DFT results

Formula  Space group  Method  Result
hexagonal La8S  P-62m  r²SCAN  conventional cell volume (9 atoms) 314.8 Å³
orthorhombic InPd2RuMg3Ge2  Amm2  BEEF-vdW  conventional cell volume (Z = 2) 316.6 Å³
hexagonal MgKBO3  P6_3/mmc  MACE-MPA-0 (machine-learned potential)  unit cell volume (Z = 2) 136.4 Å³
BaCu2GeS4  I-42m  rSCAN  unit cell volume 342.5 Å³; number of formula units Z 2
tetragonal Sn3In2RuNb  P-42_1m  r²SCAN  unit cell volume 617.1 Å³; number of atoms in the cell 28
hexagonal VCaB4  P6/mmm  r²SCAN  unit-cell volume (6 atoms) 57.84 Å³; volume per atom 9.640 Å³
orthorhombic Bi3RhMn  Cmmm  r2SCAN+rVV10  volume of the conventional unit cell (Z = 4) 500.6 Å³; volume per atom 25.03 Å³
tetragonal GaAl2In5Ba2  P-4m2  r²SCAN  cell volume (10 atoms) 273.9 Å³; volume per atom 27.39 Å³